Calculated properties

C18H9Cl3FeI2 in P-1, #2, iron-57 Mössbauer spectra | r2SCAN+rVV10 | isomer shift against α-iron (Fe): 0.40 mm/s | quadrupole splitting (Fe): 1.83 mm/s | field gradient Vzz (Fe): 10.9 ×10²¹ V/m² | field gradient's asymmetry (Fe): 0.21
Li2MgGeO4 in Pmn21 | DFT-r2SCAN | quadrupole coupling size (Mg): 4.88 MHz | highest NQR line (Mg): 1.41 MHz | field gradient Vzz (Ge): -1.13 ×10²¹ V/m² | field gradient's asymmetry (Ge): 0.41 | quadrupole coupling size (Ge): 5.38 MHz | highest NQR line (Ge): 0.884 MHz
UBrCl2 in Cmcm, #63 | r2SCAN+rVV10 | field gradient Vzz (Br): -16.5 ×10²¹ V/m² | field gradient's asymmetry (Br): 0.51 | quadrupole coupling size (Br): 123 MHz | highest NQR line (Br): 64.1 MHz | field gradient Vzz (Cl): -4.97 ×10²¹ V/m² | field gradient's asymmetry (Cl): 0.45
Y5Pd2In4 in Pbam, dilute Cu solute | DFT-r2SCAN (remark: it replaces Pd; with a chemical potential of -1.51 eV for the replaced atom) | heat of solution from its element: -0.04 eV
CaTaRh2 in P4/mmm, #123 | DFT-r2SCAN | states at the Fermi level per eV per atom of its element (Ca 3d): 0.43 | states at the Fermi level per eV per atom of its element (Ta 5d): 0.88 | states at the Fermi level per eV per atom of its element (Rh 4d): 0.46
YHf2ZrN4 in Imma, #74 | DFT-r2SCAN | resistivity times mean free path along worst axis: 12.5 ×10⁻¹⁶ Ω m²
Nd2Re3B6 in C2/c | DFT-r2SCAN | elastic constant (C11): 440 GPa | elastic constant (C12): 147 GPa | elastic constant (C13): 122 GPa | elastic constant (C22): 392 GPa | elastic constant (C23): 139 GPa | elastic constant (C33): 387 GPa
KNiAsF6 in P3 | r2SCAN+U | formation energy: -2.4 eV/atom
LaOsSiH2 in P63/mmc, (10-12) surface | DFT-PBEsol | surface energy: 1.2 J/m2
half-Heusler ZrRuSb | PBEsol + SOC | resistivity at 300 K: 59 μΩ cm
MnAl2 (001) surface in C2/c, #15 | DFT-r2SCAN | work function: 4.2 eV
ScCuIn in P63/mmc | r2SCAN+SOC | formation energy: -0.4 eV/atom
Rb2Tl2S3 in C2/m | DFT-HSE06 | computed least direct gap: 1.21 eV | computed band gap with spin-orbit coupling: 0.95 eV | computed least direct gap with spin-orbit coupling: 1.21 eV
1L-WSeTe/1L-Mo0.25W0.75S2 | r2SCAN+rVV10 | binding energy: 17.90 meV/Å² | spacing: 3.677 Å | interface dipole: -0.094 eV
TlZnSbCl6 in P312, #149 | r2SCAN+rVV10 | field gradient Vzz (Tl): -3.54 ×10²¹ V/m² | field gradient's asymmetry (Tl): 0.00 | field gradient Vzz (Zn): -0.29 ×10²¹ V/m² | field gradient's asymmetry (Zn): 0.00 | quadrupole coupling size (Zn): 0.869 MHz | highest NQR line (Zn): 0.261 MHz
LaNiZn2 in R3m, #160 | DFT-r2SCAN | interband ε2 (0.5 eV): 62 | interband ε2 (0.75 eV): 62 | interband ε2 (1 eV): 39 | interband ε2 (1.25 eV): 32 | interband ε2 (1.5 eV): 23 | interband ε2 (2 eV): 12
LaIr2Ge2 in I4/mmm, #139 | DFT-r2SCAN | states at the Fermi level per eV per atom of its element (La 5d): 0.45 | states at the Fermi level per eV per atom of its element (La 4f): 0.089 | states at the Fermi level per eV per atom of its element (Ir 5d): 0.25 | states at the Fermi level per eV per atom of its element (Ge 4s): 0.027 | states at the Fermi level per eV per atom of its element (Ge 4p): 0.15
Na3Sc3RhO8 in R-3m, #166 | DFT-r2SCAN | magnetic moment: 0.0 μB/atom
Zn2Al3 in C2/m, #12 | DFT-r2SCAN | electrons per atom (filled shells, Zn 3d): 9.9 | band centre from the Fermi level (filled shells, Zn 3d): -7.98 eV | electrons per atom (filled shells, Al 3p): 2.4 | band centre from the Fermi level (filled shells, Al 3p): -4.48 eV
ScNiAl in Pnma, (210) surface, no spin | DFT-r2SCAN | surface energy: 1.6 J/m2
DyIrGe in Pnma, #62 | DFT-r2SCAN | electrons per atom (filled shells, Dy 5d): 2.2 | band centre from the Fermi level (filled shells, Dy 5d): -2.79 eV | electrons per atom (filled shells, Ir 5d): 8.0 | band centre from the Fermi level (filled shells, Ir 5d): -2.91 eV | electrons per atom (filled shells, Ge 4s): 1.3 | band centre from the Fermi level (filled shells, Ge 4s): -9.47 eV
SrY2S4 in Fd-3m, #227 | r2SCAN+rVV10 | energy above hull: 107 meV/atom | cohesive energy: 5.65 eV/atom | density: 3.31 g/cm³ [measured: SrY2S4 (Th3P4 type, I-43d): density 4.2 g/cm³ (pycnometer)]
Ca2Rh2Tl3 in C2/m, #12 | DFT-r2SCAN | computed band gap with spin-orbit coupling: 0.00 eV
BaLaCu2O5 in P4/mmm, #123 | DFT-HSE06 | sizes of the largest moments within atomic spheres (Cu): 0.80 μB | sizes of the largest moments within atomic spheres (O): 0.39 μB
GdLu(PO4)2 in I-4m2 | DFT-r2SCAN | site moments (Gd): 6.87 μB
SnSb2Te4(0001) (R-3m) with an IrO2(110) (P4_2/mnm) overlayer | r2SCAN+rVV10 with HSE06 band edges (remark: this method failed a lab check: a barrier's change between two metals on one substrate) | electron barrier: 0.11 eV | hole barrier: 0.11 eV
monoclinic double perovskite La2MgHfO6 | DFT-r2SCAN | density: 7.28 g/cm³ | energy above competing phases: -3 meV/atom | cohesive energy: 6.93 eV/atom
Li3MgB6C6 in P-31m, spin-orbit: if heavy | r2SCAN with the coupling to phonons | Sommerfeld coefficient γ in r2SCAN, with any correction for spin-orbit coupling: 16.77 mJ/(mol K²)
ordered ZnSe0.75S0.25 in P-43m, #215 | DFT-HSE06 | formation energy: -0.9 eV/atom
FeNi5Pt6 in Cmmm, #65 | DFT-r2SCAN | sizes of spin moments (with spin-orbit coupling, Fe): 3.39 μB | sizes of spin moments (with spin-orbit coupling, Ni): 0.94 μB | sizes of spin moments (with spin-orbit coupling, Pt): 0.37 μB | net spin moment (with spin-orbit coupling): 9.79 μB per formula unit
Au2ZnGeTe4 in I-4, #82 | r2SCAN+SOC | volume: 30 Å³/atom
SrIr2 in P6_3/mmc, #194 | DFT-r2SCAN | width of hyperbolic range: 0.00 eV | mean interband ε2 from 800 to 2500 nm: 42